Calculated properties

formula	symmetry	functional	result
hexagonal W₃Te₄	P6₃/m, no. 176	PET-OMat-S (machine-learned potential)	conventional cell volume (14 atoms) 349.6 Å³
monoclinic Nb₂WO₆(SeO₃)₂	C2, no. 5	HSE06+D3	unit-cell volume 476.7 Å³; number of formula units Z 2; volume per atom 14.02 Å³
Mg2CdZnTe2Se2	Pmm2	PBEsol+U	cell volume (8 atoms) 228.7 Å³
rhombohedral SrMg₂Bi₂O₈	R3̄, no. 148	DFT-r2SCAN	unit cell volume (hexagonal axes, Z = 3) 542.0 Å³; volume per atom 13.90 Å³
tetragonal GaBAs₂	P4̄m2, no. 115	DFT-r2SCAN	unit cell volume 71.88 Å³; number of formula units Z 1
tetragonal MgFe₂Ir₂	P4/nmm, no. 129	DFT-r2SCAN	unit cell volume 144.9 Å³; number of formula units Z 2
cubic Rb₂NaCeBr₆	Fm3̄m, no. 225	r2SCAN+rVV10	unit-cell volume (40 atoms) 1464 Å³
orthorhombic V₂Fe₃Pt₃	Pmmm, no. 47	DFT-r2SCAN	unit-cell volume 109.1 Å³; number of atoms in the cell 8
orthorhombic Ag₂SiTe₃	Cmc2₁, no. 36	DFT-PBEsol	cell volume 705.8 Å³; number of formula units Z 4
tetragonal Ta₂WAl	P4/mmm, no. 123	PET-MAD-S 1.6 (machine-learned potential)	volume of the conventional unit cell 66.64 Å³; number of formula units Z 1
monoclinic Pd₂Cu₅	C2/m, no. 12	EAM (force field)	cell volume V 179.3 Å³; number of atoms in the cell 14; volume per atom 12.81 Å³
monoclinic Rb₂In₂As₂O	C2/m, no. 12	DFT-r2SCAN	unit cell volume (14 atoms) 389.1 Å³
face-centered cubic tungsten	-	DFT-r2SCAN	cell volume 64.75 Å³; number of atoms in the cell 4; volume per atom 16.19 Å³
cubic Li₃Ni₂Fe₃O₈	P4₃32, no. 212	r2SCAN+U	volume of the conventional unit cell 579.8 Å³; number of formula units Z 4
trigonal GdYCu₂O₄	P3̄m1, no. 164	DFT-r2SCAN	conventional cell volume (8 atoms) 125.3 Å³; volume per atom 15.66 Å³
cubic CuAu₃In₈	Pm3̄m, no. 221	DFT-r2SCAN	volume of the unit cell 275.6 Å³; number of atoms in the cell 12; volume per atom 22.96 Å³